First-principles data

r2SCAN+rVV10 gives NaMoAs (P63/m) a unit cell volume of 418.3 Å³ and a number of atoms in the cell of 18.
PBE predicts that ScZrCo₂Ga₂ (Pmn2₁) has a unit cell volume of 187.2 Å³ and a number of formula units Z of 2.
PBEsol predicts that cubic titanium(II) hydride has a unit cell volume of 83.79 Å³ and a number of formula units Z of 4.
optB88-vdW gives Sn₃SSeTe (C2) a unit cell volume (Z = 2) of 364.6 Å³ and a volume per atom of 30.38 Å³.
PBEsol gives Al₅InSbAs₄P (Cm) a unit cell volume (24 atoms) of 579.0 Å³.
rev-vdW-DF2 gives Ti3Pt3Ge2C (I-4m2) a unit cell volume (18 atoms) of 300.6 Å³.
EAM (force field) gives PtAg₃ (Pm3̄m) a unit cell volume (4 atoms) of 63.72 Å³.
PBEsol gives titanium(III) nitride a unit cell volume of 74.43 Å³ and a number of atoms in the cell of 8.
r2SCAN predicts that NbTiWSi6 (P2) has a unit cell volume of 125.3 Å³ and a number of formula units Z of 1.
r2SCAN gives GaAlBAs3 (P3m1) a unit cell volume of 118.8 Å³, a number of formula units Z of 1 and a volume per atom of 19.80 Å³.
r2SCAN gives Fe5Pd (P-3m1) a unit cell volume of 75.06 Å³ and a number of atoms in the cell of 6.
r2SCAN predicts that Ca₃Ni₃In (Cmcm) has a unit cell volume of 590.5 Å³ and a number of formula units Z of 4.
PBEsol predicts that PbSnO2Te (I4mm) has a unit cell volume of 192.8 Å³ and a number of atoms in the cell of 10.
r2SCAN+U gives nickelous fluoride (Pbcn) a unit cell volume (12 atoms) of 131.4 Å³.
r2SCAN predicts that TaSiCSn (Pmm2) has a unit cell volume (4 atoms) of 67.51 Å³.
MACE-MPA-0 (machine-learned potential) gives BiSb₃Se₂Te₄ (Imm2) a unit cell volume (20 atoms) of 617.3 Å³.
r2SCAN predicts that Li₃(CN₂)(N₃) (Cmme) has a unit cell volume (36 atoms) of 460.1 Å³.
r2SCAN gives NaSrHg₂ (Fm3̄m) a unit cell volume (16 atoms) of 454.3 Å³.
PET-OMat-S (machine-learned potential) gives Mg4Sn3SiAs8 (P3m1) a unit cell volume of 442.9 Å³ and a number of formula units Z of 1.
r2SCAN gives LaRh₂Si₂ (P4/nmm) a unit cell volume (Z = 2) of 175.5 Å³.
BEEF-vdW gives RbLiCl₂ (Cmcm) a unit cell volume of 452.5 Å³ and a number of formula units Z of 4.
r2SCAN gives CdMo₆S₈ (P1̄) a unit cell volume (Z = 1) of 299.1 Å³.
PET-OMat-S (machine-learned potential) predicts that Zr₂CoNiGe₂ (Pmc2₁) has a unit cell volume of 188.3 Å³ and a number of formula units Z of 2.
LDA gives Zr₃SSe₅ (P3m1) a unit cell volume of 208.5 Å³ and a number of atoms in the cell of 9.
HISS predicts that Ga₂Al₂TeS₃Se₂ (P1) has a unit cell volume (10 atoms) of 248.1 Å³.
r2SCAN predicts that ThTiN₂ (Pmmn) has a unit cell volume (8 atoms) of 107.8 Å³.
PBEsol predicts that Ag₆N₂O₆SeS (R3) has a unit cell volume (hexagonal axes, 48 atoms) of 690.4 Å³ and a volume per atom of 14.38 Å³.
PBE gives HfGeTe₄ (Cmc2₁) a unit cell volume of 755.6 Å³ and a number of formula units Z of 4.
r2SCAN predicts that clinohedrite (CaZnSiO₄·H₂O) has a unit cell volume of 427.2 Å³ and a number of atoms in the cell of 40.
r2SCAN predicts that petedunnite (CaZnSi₂O₆) (C2/c) has a unit cell volume (Z = 4) of 444.0 Å³.
r2SCAN gives LiGeBiTe₃ (P3m1) a unit cell volume of 174.2 Å³, a number of atoms in the cell of 6 and a volume per atom of 29.03 Å³.
PBEsol gives Rb₂PdOSe (Imm2) a unit cell volume (10 atoms) of 233.6 Å³.